{"formula": "ScMn4AlO7", "sg": "P63/mmc", "xc": "PBE+U", "magnetic moment per formula unit [μB]": 0.00}
{"formula": "CaLaCo4As4", "sg": "P4/mmm", "xc": "DFT-LDA", "magnetic moment per formula unit [μB]": 2.88}
{"formula": "BiCl3", "sg": "Immm", "xc": "r2SCAN+D4", "magnetic moment per formula unit [μB]": 0.00}
{"formula": "BaCrS2O8", "sg": "R-3", "xc": "hybrid DFT (HSE06)", "remark": "another spin order may be lower", "magnetic moment per formula unit [μB]": 4.00}